Calculated properties

Within r2SCAN+rVV10, Zn4RhNi (space group I4/mmm) is found to have a ρ_0 × λ (∥ c) of 17.07 10⁻¹⁶ Ω m².
Within r²SCAN, YCo2Si2 (space group I4/mmm) is found to have a ρ_0 × λ (∥ c) of 10.91 10⁻¹⁶ Ω m².